r²SCAN predicts that the tetragonal AgCuZnSiTe4 (110) surface (I-4) (remark: on (110), next to Cu) has a barrier to splitting adsorbed H2 in r2SCAN of 0.68 eV, a barrier to splitting gaseous H2 in r2SCAN of 0.615 eV and a transition-state energy for splitting H2 in r2SCAN of 0.62 eV.